First-principles data

## glassy Sb<sub>30</sub>Te<sub>38</sub>Se<sub>32</sub>
r2SCAN+rVV10 results
remark: a learned potential made the glass
phonon contribution to the entropy at 300 K: 5.82 k_B per atom
zero-point vibrational energy (ZPVE): 19.0 meV/atom

## rhombohedral copper zinc gallium selenide (CuZn<sub>2</sub>GaSe<sub>4</sub>) [R3m, No. 160]
DFT-r2SCAN results
distance to the convex hull: 107 meV/atom
cohesive energy E<sub>c</sub>: 3.08 eV per atom
electronic DOS g(E<sub>F</sub>): 0.25 per eV per atom
Sommerfeld parameter γ from the bare DOS at E<sub>F</sub>: 4.64 mJ/(mol K²)
ρ: 5.30 g/cm3

## orthorhombic LaAu<sub>10</sub>Al<sub>2</sub> intermetallic [Fmmm, No. 69]
DFT-r2SCAN results
distance to the convex hull: 15 meV/atom
cohesive energy E<sub>c</sub>: 3.89 eV per atom
electronic DOS g(E<sub>F</sub>): 0.35 per eV per atom
Sommerfeld parameter γ from the bare DOS at E<sub>F</sub>: 10.8 mJ/(mol K²)
ρ: 14.59 g/cm3
energy of formation including the spin-orbit interaction: -0.406 eV per atom

## monoclinic magnesium aluminum germanide (Mg<sub>16</sub>Al<sub>12</sub>Ge) [Cm, No. 8]
DFT-r2SCAN results
distance to the convex hull: 40 meV/atom
cohesive energy E<sub>c</sub>: 2.58 eV per atom
electronic DOS g(E<sub>F</sub>): 0.36 per eV per atom
Sommerfeld parameter γ from the bare DOS at E<sub>F</sub>: 24.6 mJ/(mol K²)
ρ: 2.29 g/cm3

## orthorhombic zirconium ruthenium phosphide (ZrRuP<sub>2</sub>) [Pnma, No. 62]
PET-MAD, harmonic, at constant volume, on a structure that the potential relaxed and DFT didn't results
MLIP harmonic C<sub>V</sub>(298 K): 86.4 J/(mol K)

## VZn3 [Pm-3m]
PET-OMAD-S (machine-learned potential) results
minimum optical phonon frequency ω<sub>min</sub> at the Γ point (imaginary modes negative): 155.9 cm^-1
isotropically averaged linear thermal expansion coefficient (TEC) at 300 K: 10.94 ppm/°C
Grüneisen coefficient at a temperature of 300 K: 1.485
isobaric heat capacity at 300 K: 94.80 J/(mol K)
third-law entropy at 298.15 K: 123.64 J/(mol K)

## tetragonal RhPd<sub>8</sub> intermetallic [I4/mmm, No. 139]
DFT-r2SCAN results
distance to the convex hull: 24 meV/atom
cohesive energy E<sub>c</sub>: 4.23 eV per atom
electronic DOS g(E<sub>F</sub>): 1.22 per eV per atom
Sommerfeld parameter γ from the bare DOS at E<sub>F</sub>: 25.92 mJ/(mol K²)
ρ: 11.82 g/cm3

## tetragonal CoPtNi<sub>2</sub>Al<sub>4</sub> intermetallic [P4mm, No. 99], (110) facet, thickness t = 6.1 Å
PBEsol+DMFT results
γ: 15.152 mJ/(mol K²)